First-principles data

tetragonal GaSb2O6 (P42/mnm)
functional: DFT (r2SCAN)
mean interband ε2 from 800 to 2500 nm: 1.0